At the r2SCAN's bands fitted to HSE06's (with spin-orbit coupling) level, monoclinic Cu2GeS3 shows an energy gap Eg of the band structure used, at the HSE06+SOC level of 1.20 eV.

According to r2SCAN's bands fitted to HSE06's (with spin-orbit coupling), ordered Ga0.5Al0.5Sb [P-4m2, #115] has an energy gap Eg of the band structure used, at the HSE06+SOC level of 0.86 eV.